DFT results

According to r²SCAN, intermetallic Nb2In (space group I4/mmm, no. 139) has a single-crystal elastic constant C11 of 214 GPa, a single-crystal elastic constant C12 of 139 GPa, a single-crystal elastic constant C13 of 95.8 GPa, a single-crystal elastic constant C33 of 198 GPa, a single-crystal elastic constant C44 of 90.9 GPa and a single-crystal elastic constant C66 of 104 GPa.